Simulation summary

YWN$_3$ (space group C2/c) | r2SCAN | one-dimensional rms displacement of Y atoms at 0 K: 0.037 Å | one-dimensional rms displacement of W atoms at 0 K: 0.027 Å | one-dimensional rms displacement of N atoms at 0 K: 0.057 Å